Sc5Pd4Si6 (space group Immm) by r2SCAN → E above hull 0.0 meV/atom, cohesive energy Ec 5.30 eV per atom, DOS at EF 0.30 per eV per atom, unrenormalised electronic heat capacity coefficient 10.5 mJ/(mol K²), density 5.46 g/cm3
TaRu4 (space group I4/m) by PBEsol+DMFT → Sommerfeld parameter γ 13.200 mJ/(mol K²)